{"formula": "monoclinic Bi₂YInO₆", "sg": "Pc", "case": "-1.2% (001) biaxial strain", "xc": "PBEsol", "volume [Å³/atom]": 14.4}
{"formula": "triclinic YPSe₂S₂", "sg": "P1̄", "case": "mobile electrons", "xc": "r²SCAN with spin–orbit coupling", "Seebeck coefficient at 300 K (doping 1e+18 per cm³) [μV/K]": -556, "Seebeck coefficient at 300 K (doping 1e+19 per cm³) [μV/K]": -359, "Seebeck coefficient at 300 K (doping 1e+20 per cm³) [μV/K]": -174, "Seebeck coefficient at 300 K (doping 1e+21 per cm³) [μV/K]": -47}